First-principles data

Formula  Symmetry  Functional  Result
Cs2SnHg2Te4  C2/m  r2SCAN+rVV10  cell volume 673.3 Å³; number of atoms in the cell 18
ordered Ba0.5Sr1.5ZrO4  Amm2  DFT (PBEsol)  volume of the conventional unit cell 437.0 Å³; number of atoms in the cell 28; volume per atom 15.61 Å³
TaRh2Al3  P4/mmm  MACE-MPA-0 (machine-learned potential)  unit-cell volume 87.29 Å³; number of atoms in the cell 6
TaNbRu3Co3  P4mm  DFT (PBEsol)  cell volume (Z = 1) 103.6 Å³
barium copper sulfide fluoride  P4/nmm  HSE06 hybrid DFT  unit cell volume (8 atoms) 153.5 Å³
cubic sodium tetraselenoantimonate  -  DFT (PBEsol)  unit-cell volume 406.3 Å³; number of atoms in the cell 16
MgZn2SSe2  P3m1  WC  volume of the unit cell 109.0 Å³; number of formula units Z 1
indium oxide chloride  Pmmn  HSEsol  unit cell volume (Z = 2) 122.3 Å³
Mg3Al2Si3O12  Ia-3d  optB86b-vdW  cell volume 1523 Å³; number of formula units Z 8
Ag3ClF5  Imm2  rev-vdW-DF2  conventional cell volume 294.9 Å³; number of formula units Z 2
Fr2GeH6  P63mc  r2SCAN meta-GGA  volume of the unit cell (18 atoms) 410.2 Å³; volume per atom 22.79 Å³
NaAg2TlCl6  R3  r2SCAN meta-GGA  unit-cell volume (hexagonal axes) 748.8 Å³; number of atoms in the cell 30
Ca8Cu  Fm-3m  SG4  conventional cell volume (36 atoms) 1382 Å³
Mg2Sc2Si2O  I4/mmm  r2SCAN meta-GGA  volume of the conventional unit cell (14 atoms) 252.8 Å³
Ti2Pt  I4/mmm  r2SCAN meta-GGA  conventional cell volume (6 atoms) 95.17 Å³
caesium platinide  P4/nmm  r2SCAN+rVV10  conventional cell volume 235.4 Å³; number of atoms in the cell 6
YMo2N3  P63/mcm  r2SCAN meta-GGA  cell volume (24 atoms) 265.2 Å³; volume per atom 11.05 Å³
NaBeAs  P63/mmc  r2SCAN+rVV10  unit cell volume (Z = 2) 110.6 Å³
Tm3S2  R-3m  r2SCAN meta-GGA  unit cell volume (hexagonal axes, 15 atoms) 339.8 Å³; volume per atom 22.65 Å³
ordered Na2AuSb0.5As0.5  Amm2  r2SCAN meta-GGA  cell volume V (16 atoms) 385.1 Å³
Au8In2SnPbSb4  Cmmm  MACE-MPA-0 (machine-learned potential)  volume of the conventional unit cell (32 atoms) 777.5 Å³
LiLa2MnO6  P21/c  r2SCAN+U  unit cell volume (20 atoms) 229.2 Å³; volume per atom 11.46 Å³
VMoB2  Pmc21  r2SCAN meta-GGA  volume of the conventional unit cell 77.36 Å³; number of atoms in the cell 8
In12V3ReO28  Imm2  r2SCAN meta-GGA  unit cell volume (88 atoms) 1066 Å³; volume per atom 12.11 Å³
ZrCuGa5  P4/mmm  DFT-LDA  volume of the unit cell (7 atoms) 112.3 Å³
Sr2CdSe3  Immm  TM  cell volume 333.4 Å³; number of formula units Z 2
BaCoGaN2  P-1  r2SCAN meta-GGA  unit cell volume (Z = 2) 174.8 Å³
Ti3SiO  Cmcm  r2SCAN meta-GGA  unit cell volume 259.2 Å³; number of formula units Z 4
Ru7Al  P-6m2  GFN1-xTB (tight binding)  volume of the unit cell 110.8 Å³; number of formula units Z 1; volume per atom 13.84 Å³
GaV2O5  P-1  r2SCAN+U  conventional cell volume 492.5 Å³; number of formula units Z 6
BaMg2Sb2  Pnma  r2SCAN+rVV10  volume of the conventional unit cell (20 atoms) 627.4 Å³; volume per atom 31.37 Å³
Ga(NH2)F2  Imm2  HSE06+D3  cell volume 125.0 Å³; number of atoms in the cell 12; volume per atom 10.42 Å³